Within HSE06, CoSiF₆ in R-3 is found to have a largest sphere-integrated Co moment magnitude of 2.68 μ_B. Within HSE06, Ba₃InRh₂O₉ in P6₃/mmc is found to have a largest sphere-integrated Rh moment magnitude of 0.77 μ_B and a largest sphere-integrated O moment magnitude of 0.16 μ_B. Within HSE06, LiBaMnO3 in Cmcm is found to have a largest sphere-integrated Mn moment magnitude of 3.23 μ_B and a largest sphere-integrated O moment magnitude of 0.11 μ_B. Zn2Ni9O13 in C2/m was studied in HSE06, where its largest sphere-integrated Ni moment magnitude equals 1.70 μ_B and its largest sphere-integrated O moment magnitude equals 0.34 μ_B. MgTi₂VO₆ in R3 was studied in HSE06, where its largest sphere-integrated V moment magnitude equals 2.04 μ_B. pyrochlore In₂Ir₂O₇ was studied in HSE06, where its largest sphere-integrated Ir moment magnitude equals 0.52 μ_B. Fe₃CrV₄O₁₆ in C2 was studied in HSE06, where its largest sphere-integrated Fe moment magnitude equals 3.99 μ_B and its largest sphere-integrated Cr moment magnitude equals 2.39 μ_B. Ba₂NiTe₃O₁₂ in R-3m was studied in HSE06, where its largest sphere-integrated Ni moment magnitude equals 1.72 μ_B.